- C₆H₆AgClO₄ [No. 63]: r2SCAN+rVV10 shifted to the HSE06 gap refractive index na at 589 nm 1.89, refractive index for 589 nm light polarised parallel to the b-axis 1.78, refractive index along the c axis at 589 nm 1.92
- amorphous Zr79Hf21 oxide: r2SCAN+rVV10 (remark: a learned potential made the glass) mass per unit volume 6.322 g/cm³, modulus of elasticity 139.689 GPa, mean cationic coordination number ⟨CN⟩ 6.558, mean nearest-neighbour bond distance 2.124 Å, energy of formation from the elements -3.669 eV per atom